Computed values

CdHg$_{2}$Zn$_{2}$Te$_{5}$ (R3m, rhombohedral)
functional: HSE
unit cell volume (hexagonal axes, 30 atoms): 983.5 Å³

MoRh$_{3}$ (Pm-3m, cubic)
functional: GGA-PBEsol
unit cell volume (4 atoms): 55.31 Å³
volume per atom: 13.83 Å³

YPdRhGe$_{2}$ (I-4m2, tetragonal)
functional: r²SCAN
unit cell volume (Z = 2): 177.2 Å³

HfZrSi$_{2}$Se$_{2}$ (P4/nmm, tetragonal)
functional: r²SCAN
unit cell volume: 223.4 Å³
number of atoms in the cell: 12

LiLaTe2O8 (I-4)
functional: GGA-PBEsol
cell volume V (24 atoms): 320.1 Å³
volume per atom: 13.34 Å³

CuMoTe2S6 (P1)
functional: r2SCAN+rVV10
unit cell volume: 1938 Å³
number of atoms in the cell: 80

Pt$_{5}$Au (P2/m, monoclinic)
functional: PET-OMat-S (machine-learned potential)
unit cell volume (Z = 1): 95.70 Å³

zinc-blende CdS (F-43m)
functional: PET-OMat-S (machine-learned potential)
unit cell volume (Z = 4): 209.2 Å³

SrCaAsH (Pmmm, orthorhombic)
functional: GGA-PBEsol
volume of the unit cell (Z = 1): 94.07 Å³

ScPd$_{6}$Te (P4/mmm, tetragonal)
functional: optB88-vdW
unit-cell volume: 134.8 Å³
number of formula units Z: 1

CdZnGe2O6 (R3)
functional: GGA-PBEsol
conventional cell volume (hexagonal axes, 30 atoms): 319.4 Å³

Mg$_{3}$W$_{2}$B$_{10}$ (Cmmm, orthorhombic)
functional: GGA-PBE
unit cell volume: 269.7 Å³
number of formula units Z: 2

SnGe$_{3}$TeSe$_{3}$ (Pm, monoclinic)
functional: rVV10
unit cell volume (8 atoms): 217.2 Å³
volume per atom: 27.16 Å³

PdBi$_{3}$ (Im-3, cubic)
functional: r²SCAN
unit cell volume (Z = 8): 965.8 Å³

AgInAu$_{2}$Sn (P3m1, trigonal)
functional: GGA-PBE
cell volume V: 112.9 Å³
number of formula units Z: 1

BaWCu$_{2}$ (P-3, trigonal)
functional: r²SCAN
cell volume (Z = 20): 1955 Å³

SrAl$_{2}$Te$_{4}$ (I422, tetragonal)
functional: r2SCAN+rVV10
volume of the unit cell: 462.3 Å³
number of atoms in the cell: 14
volume per atom: 33.02 Å³

RbAsCl3F (P1)
functional: GGA-PBEsol
remark: doubtful
volume of the conventional unit cell (Z = 1): 180.3 Å³

Li3Mg4Ga (R-3m)
functional: r²SCAN
unit cell volume (hexagonal axes): 456.0 Å³
number of formula units Z: 3

Fe$_{2}$SnGe (R-3m, rhombohedral)
functional: r²SCAN
unit cell volume (hexagonal axes): 209.0 Å³
number of formula units Z: 3
volume per atom: 17.42 Å³

BaZrGe2Si2 (Imm2)
functional: PET-OMAD-S (machine-learned potential)
unit cell volume: 259.6 Å³
number of atoms in the cell: 12

PCl9 (P-421m)
functional: r2SCAN+D4
unit cell volume: 578.4 Å³
number of formula units Z: 2
volume per atom: 28.92 Å³

titanium(IV) sulfide (P4$_{2}$/mnm, tetragonal)
functional: r2SCAN+rVV10
cell volume (Z = 2): 116.7 Å³

PtCu (P-6m2)
functional: EAM (force field)
volume of the unit cell (2 atoms): 25.34 Å³

PbAl$_{2}$Te$_{4}$ (I422, tetragonal)
functional: GGA-PBEsol
unit cell volume: 432.3 Å³
number of atoms in the cell: 14

sodium fluoroberyllate (I4/m, tetragonal)
functional: r²SCAN
cell volume V (Z = 8): 1055 Å³

HfTaN2 (P63/mmc)
functional: r²SCAN
volume of the conventional unit cell (Z = 2): 88.38 Å³

Ag$_{2}$CdZrS$_{4}$ (I-42m, tetragonal)
functional: mBEEF
cell volume V: 401.9 Å³
number of formula units Z: 2

Sc$_{4}$S$_{3}$O$_{4}$ (Amm2, orthorhombic)
functional: HSE
conventional cell volume: 310.0 Å³
number of formula units Z: 2

Ti2AlN (P63/mmc)
functional: r²SCAN
cell volume (Z = 2): 104.5 Å³

HfRu$_{2}$In (Immm, orthorhombic)
functional: r2SCAN+SOC
unit cell volume: 132.4 Å³
number of atoms in the cell: 8
volume per atom: 16.55 Å³

Sr$_{3}$Al$_{8}$ (Immm, orthorhombic)
functional: r²SCAN
cell volume (22 atoms): 548.7 Å³